We ran HSE06+D3 on HfZr2S5Te in P1 (P1 configuration, 56% heteroatomic pairs) and found that its energy relative to the P1 order with 67% unlike pairs is 0.012 meV/atom.